First-principles data

crystal & symmetry & functional & remark & magnetic moment per formula unit [μB] \\
\hline
NbMn$_{4}$Al$_{8}$ & I4/mmm, no. 139 & PBEsol & - & 0.00 \\
Mn$_{4}$Co$_{5}$Zn & P4/mmm, no. 123 & r²SCAN & - & 0.00 \\
Cs$_{4}$SrMn$_{3}$F$_{12}$ & R$\bar{3}$m, no. 166 & PBE+U & another spin order may be lower & 5.0 \\
Sc$_{3}$Pd$_{2}$Au$_{4}$ & I4/mmm, no. 139 & r²SCAN & - & 0.00 \\
SmRh2Si2 & I4/mmm & PBE & 4f moments left out & 0.00 \\
NiCu$_{2}$Pt & F$\bar{4}$3m, no. 216 & PBE & - & 0.37 \\
SnMo2O8 & P213 & r²SCAN & - & 0.00 \\
filled skutterudite PrFe$_{4}$P$_{12}$ & - & rVV10 & 4f moments left out & 0.00 \\
Ni$_{11}$Ir & P$\bar{3}$m1, no. 164 & r²SCAN & the magnetic order is undecided & 8.87 \\
Sr$_{2}$RhTaO$_{6}$ & I4/m, no. 87 & r²SCAN & - & 0.00 \\
Mn$_{4}$Co$_{8}$SnPb$_{3}$ & Pm$\bar{3}$m, no. 221 & PBEsol & another spin order may be lower & 20.28 \\
Mg$_{2}$SnO$_{4}$ & I4/mmm, no. 139 & r²SCAN+rVV10 & - & 0.00 \\
Fe$_{3}$B$_{2}$ & P4/mbm, no. 127 & r²SCAN & - & 7.2 \\
Pt$_{3}$Ni$_{5}$ & P4/mmm, no. 123 & AM05 & - & 4.19 \\
BaGa$_{2}$Se$_{4}$ & Cccm, no. 66 & r²SCAN & - & 0.00 \\
L21 CrRu$_{2}$Al & - & LDA & not the ground state & 0.93 \\